| formula | symmetry | method | result |
|---|---|---|---|
| Ca₂CrMoO₆ | #14 | r2SCAN meta-GGA | conventional cell volume 224.2 Å³; number of formula units Z 2 |
| Si | C2/m | GFN1-xTB (tight binding) | conventional cell volume (16 atoms) 365.7 Å³ |
| In₃AsS₂ | #71 | HSE06 hybrid DFT | unit cell volume 269.8 Å³; number of formula units Z 2 |
| Na2Sr6N3 | R-3m | r2SCAN meta-GGA | cell volume V (hexagonal axes, 33 atoms) 1039 Å³ |
| Cu₂SiTe₃ | #43 | DFT (PBEsol) | unit cell volume 2446 Å³; number of formula units Z 16; volume per atom 25.48 Å³ |
| Rb₃CuO₃ | #2 | r2SCAN meta-GGA | unit cell volume 270.8 Å³; number of formula units Z 2 |
| TiNb₂VN₄ | #25 | PET-OMAD-S (machine-learned potential) | unit cell volume 77.15 Å³; number of formula units Z 1 |
| Sc₂CI₂ | #164 | HSE06+D3(BJ) | conventional cell volume (5 atoms) 109.4 Å³ |